First-principles data

AlSb/Ga₀.₈₇₅Al₀.₁₂₅Sb interface grown on GaSb(001) by HSE06 + SOC -> electron barrier from the first layer into the second -0.352 eV, hole barrier from the first layer into the second -0.387 eV, calculated first layer's gap 1.456 eV, calculated second layer's gap 0.716 eV
Cd₀.₆₈₇₅Zn₀.₃₁₂₅Se/Hg₀.₄₃₇₅Zn₀.₂₅Cd₀.₁₂₅Mg₀.₁₈₇₅Se interface grown on InP(001) by HSE06 + SOC -> electron barrier from the first layer into the second -0.359 eV, hole barrier from the first layer into the second -0.120 eV, calculated first layer's gap 1.56 eV, calculated second layer's gap 1.08 eV
Ga₀.₅₆₂₅In₀.₄₃₇₅As/Al₀.₆₈₇₅In₀.₃₁₂₅As interface grown on In₀.₆₂₅Al₀.₃₇₅P(110) by HSE06 + SOC -> electron barrier from the first layer into the second 0.594 eV, hole barrier from the first layer into the second 0.400 eV, calculated first layer's gap 0.785 eV, calculated second layer's gap 1.778 eV
Cd₀.₉₃₇₅Zn₀.₀₆₂₅S/MgS₀.₂₅Se₀.₅₆₂₅Te₀.₁₈₇₅ interface grown on InP(001) by HSE06 + SOC -> electron barrier from the first layer into the second 1.164 eV, hole barrier from the first layer into the second -0.319 eV, calculated first layer's gap 2.104 eV, calculated second layer's gap 2.949 eV